Calculated properties

Calculations on Nd3BeCrS7 in P63 with r²SCAN yield a field gradient Vzz (Be) of 0.081 ×10²¹ V/m², a field gradient's asymmetry (Be) of 0.00, a quadrupole coupling size (Be) of 0.104 MHz, a highest NQR line (Be) of 0.052 MHz, a field gradient Vzz (Cr) of -0.98 ×10²¹ V/m² and a field gradient's asymmetry (Cr) of 0.00. Calculations on C$_{2}$N$_{3}$S$_{3}$ in P2$_{1}$/c with r2SCAN+rVV10 yield a bulk over shear modulus of 1.81, a longitudinal sound speed of 3.42 km/s, a transverse sound speed of 1.93 km/s, a mean sound speed of 2.14 km/s, a Debye temperature of 258 K and a minimum lattice thermal conductivity of 0.66 W/(m K). Calculations on Ag$_{4}$Al$_{2}$Mg in I4/mmm with r²SCAN yield a mean Bader charge (Mg) of 1.56 e, a mean Bader charge (Ag) of -0.94 e and a mean Bader charge (Al) of 1.11 e. With r²SCAN, we obtain for AuCuInLa in F$\bar{4}$3m a mean Bader charge (La) of 1.48 e, a mean Bader charge (Cu) of -0.46 e, a mean Bader charge (Au) of -1.11 e and a mean Bader charge (In) of 0.09 e.